DFT results

compound; method; remark; κAF(300 K) [W/m·K]; thermal diffusivity coefficient at 300 K [mm²/s]
amorphous 70.6HfO2–17.6La2O3–11.8SiO2 (mol%); r²SCAN+rVV10; "a learned potential made the glass; this method failed its lab check; its conductivities tend to be low"; 0.748; 0.322
amorphous 75.8SiO2–24.2La2O3 (mol%); r²SCAN+rVV10; "a learned potential made the glass; this method failed its lab check; its conductivities tend to be low"; 0.645; 0.326
amorphous Si64Zn24Ti12 oxide; r²SCAN+rVV10; "a learned potential made the glass; this method failed its lab check; its conductivities tend to be low"; 0.765; 0.411
amorphous Si44Ge22S34; r²SCAN+rVV10; "a learned potential made the glass; this method failed its lab check; its conductivities tend to be low"; 0.343; 0.220
amorphous 74ZnO–26SnO2 (mol%); r²SCAN+rVV10; "a learned potential made the glass; this method failed its lab check; its conductivities tend to be low"; 0.814; 0.300
amorphous Si0.59Al0.25La0.16O1.154N0.427; r²SCAN+rVV10; "a learned potential made the glass; this method failed its lab check; its conductivities tend to be low"; 0.874; 0.434
amorphous Hf0.62Si0.38O1.063N0.624; r²SCAN+rVV10; "a learned potential made the glass; this method failed its lab check; its conductivities tend to be low"; 0.676; 0.296
amorphous Si25Te75; r²SCAN+rVV10; "a learned potential made the glass; this method failed its lab check; its conductivities tend to be low"; 0.111; 0.103
amorphous Ge42Te58; r²SCAN+rVV10; "a learned potential made the glass; this method failed its lab check; its conductivities tend to be low"; 0.166; 0.128
amorphous La0.59Si0.36Al0.05O1.201N0.319; r²SCAN+rVV10; "a learned potential made the glass; this method failed its lab check; its conductivities tend to be low"; 0.657; 0.324
amorphous 80SiO2–20CaO (mol%); r²SCAN+rVV10; "a learned potential made the glass; this method failed its lab check; its conductivities tend to be low"; 0.840; 0.472
amorphous Hf94Nb6 oxide; r²SCAN+rVV10; "a learned potential made the glass; this method failed its lab check; its conductivities tend to be low"; 0.879; 0.341
amorphous 83.2HfO2–11.6ZrO2–5.3Lu2O3 (mol%); r²SCAN+rVV10; "a learned potential made the glass; this method failed its lab check; its conductivities tend to be low"; 0.851; 0.334
amorphous 26.7Y2O3–51.9ZrO2–21.5La2O3 (mol%); r²SCAN+rVV10; "a learned potential made the glass; this method failed its lab check; its conductivities tend to be low"; 0.853; 0.371
amorphous C78H22 (mass density 2.661 g cm⁻³); r²SCAN+rVV10; "a learned potential made the glass; the glass is under strong stress; this method failed its lab check; its conductivities tend to be low"; 1.87; 0.966
amorphous 53.8Al2O3–18.5ZrO2–16.9BaO–10.8SiO2 (mol%); r²SCAN+rVV10; "a learned potential made the glass; this method failed its lab check; its conductivities tend to be low"; 0.969; 0.441
amorphous Ge28Sb16Te29Se27; r²SCAN+rVV10; "a learned potential made the glass; this method failed its lab check; its conductivities tend to be low"; 0.150; 0.116
amorphous Si44H30C19O7 (mass density 2.209 g cm⁻³); r²SCAN+rVV10; "a learned potential made the glass; this method failed its lab check; its conductivities tend to be low"; 0.618; 0.331
amorphous Zn73Sn22In5 oxide; r²SCAN+rVV10; "a learned potential made the glass; this method failed its lab check; its conductivities tend to be low"; 0.791; 0.297
amorphous 60HfO2–33ZrO2–7SrO (mol%); r²SCAN+rVV10; "a learned potential made the glass; this method failed its lab check; its conductivities tend to be low"; 0.846; 0.339
amorphous Hf0.7Al0.22Zr0.08O1.15N0.493; r²SCAN+rVV10; "a learned potential made the glass; this method failed its lab check; its conductivities tend to be low"; 0.809; 0.324
amorphous As14Sn11Te75; r²SCAN+rVV10; "a learned potential made the glass; this method failed its lab check; its conductivities tend to be low"; 0.143; 0.122
amorphous Ge25As14Se61; r²SCAN+rVV10; "a learned potential made the glass; this method failed its lab check; its conductivities tend to be low"; 0.150; 0.115
amorphous 53.4ZrO2–33SiO2–13.6Y2O3 (mol%); r²SCAN+rVV10; "a learned potential made the glass; this method failed its lab check; its conductivities tend to be low"; 0.855; 0.375
amorphous 49.3In2O3–50.7SnO2 (mol%); r²SCAN+rVV10; "a learned potential made the glass; this method failed its lab check; its conductivities tend to be low"; 0.781; 0.319
amorphous Sb22Se78; r²SCAN+rVV10; "this method failed its lab check; its conductivities tend to be low"; 0.141; 0.108
amorphous 81.6ZrO2–11.7La2O3–6.7TiO2 (mol%); r²SCAN+rVV10; "a learned potential made the glass; this method failed its lab check; its conductivities tend to be low"; 0.901; 0.376
amorphous Si72Ca17Al11 oxynitride with 59% N; r²SCAN+rVV10; "a learned potential made the glass; this method failed its lab check; its conductivities tend to be low"; 1.09; 0.523
amorphous SiO2; r²SCAN+rVV10; "a learned potential made the glass; this method failed its lab check; its conductivities tend to be low"; 0.999; 0.611
amorphous P5Te52Se43; r²SCAN+rVV10; "a learned potential made the glass; this method failed its lab check; its conductivities tend to be low"; 0.137; 0.115
amorphous B58Si42 (mass density 2.279 g cm⁻³); r²SCAN+rVV10; "a learned potential made the glass; this method failed its lab check; its conductivities tend to be low"; 0.782; 0.380
amorphous Ge38Se62; r²SCAN+rVV10; "a learned potential made the glass; this method failed its lab check; its conductivities tend to be low"; 0.176; 0.129